Computed values

Within DFT-r2SCAN, monoclinic Rb$_{2}$AuAgSe$_{2}$ (C2/m) is found to have a volume of the conventional unit cell of 433.8 Å³ and a number of atoms in the cell of 12.
Within r2SCAN+rVV10, triclinic C$_{7}$H$_{7}$LaN$_{2}$O$_{8}$ (P$\bar{1}$) is found to have a volume of the conventional unit cell of 514.0 Å³, a number of formula units Z of 2 and a volume per atom of 10.28 Å³.